Computed values

Within DFT (r2SCAN), orthorhombic NbGaPb2O6 (Amm2, #38) is found to have a cell volume V (20 atoms) of 257.4 Å³. monoclinic AlCoRbCl6 (C2, #5) was studied in r2SCAN+U+rVV10, where its unit-cell volume equals 483.1 Å³, its number of formula units Z equals 2 and its volume per atom equals 26.84 Å³. rhombohedral Ba2NH (R-3m, #166) was studied in DFT (r2SCAN), where its cell volume V (hexagonal axes, 12 atoms) equals 288.1 Å³ and its volume per atom equals 24.01 Å³. Within DFT (r2SCAN), rhombohedral Al4PtCaGe2 (R-3m, #166) is found to have a volume of the unit cell (hexagonal axes) of 476.2 Å³ and a number of atoms in the cell of 24.